[hybrid DFT (HSE06)] As2Cd3O8 (#14), point defect Cd(i) (remark: further charges may be stable): transition level above valence band (+2/+1) = 3.35 eV, transition level below conduction band (+2/+1) = 0.15 eV, transition level above valence band (+1/0) = 3.47 eV, transition level below conduction band (+1/0) = 0.04 eV
[r2SCAN with HSE06 band edges] BeCdS2 (#122), point defect Li(Be): transition level above valence band (0/-1) = 0.58 eV, transition level below conduction band (0/-1) = 2.94 eV
[r2SCAN with HSE06 band edges] H2O2Sr (#62), point defect Li(Sr) (remark: further charges may be stable): transition level above valence band (0/-1) = 1.82 eV, transition level below conduction band (0/-1) = 4.09 eV
[r2SCAN+rVV10 with HSE06 band edges] KLaTe2 (#166), point defect K(i): transition level above valence band (+1/0) = 2.14 eV, transition level below conduction band (+1/0) = 0.06 eV
[PBE0] BN (F-43m), Be on B's site next to Mg on B's site: transition level above valence band (0/-1) = 0.89 eV, transition level above valence band (-1/-2) = 2.20 eV
[DD-RSH-CAM] Sr2NbN3 (C2/c), N vacancy, site 8f at 0.17 0.34 0.37 (remark: further charges may be stable): transition level above valence band (+3/+2) = 0.19 eV, transition level below conduction band (+3/+2) = 3.69 eV, transition level above valence band (+2/+1) = 1.31 eV, transition level below conduction band (+2/+1) = 2.57 eV, transition level above valence band (+1/0) = 2.84 eV, transition level below conduction band (+1/0) = 1.04 eV
[hybrid DFT (HSE06)] CdKSb (#129), point defect Sb(i): transition level above valence band (+1/0) = 0.36 eV, transition level below conduction band (+1/0) = 0.01 eV
[r2SCAN with HSE06 band edges] cubic spinel Al2S4Zn, point defect V(Al) (remark: further charges may be stable): transition level above valence band (-2/-3) = 1.88 eV, transition level below conduction band (-2/-3) = 1.55 eV
[DD-RSH-CAM] chalcopyrite CuGaTe2 (I-42d), Te vacancy (remark: further charges may be stable): transition level above valence band (0/-2) = 0.96 eV, transition level below conduction band (0/-2) = 0.78 eV
[hybrid DFT (HSE06)] CdZnSe2 (I-42d), N on Se's site (remark: further charges may be stable): transition level above valence band (+1/-1) = 0.14 eV, transition level below conduction band (+1/-1) = 1.76 eV
[hybrid DFT (HSE06)] KS2Tb (#166), point defect F(S) (remark: 4f levels left out): transition level above valence band (+1/0) = 3.13 eV, transition level below conduction band (+1/0) = 0.06 eV
[r2SCAN with HSE06 band edges] BeMgP4Si2 (#82), point defect Al(Mg): transition level above valence band (+1/0) = 1.93 eV, transition level below conduction band (+1/0) = 0.05 eV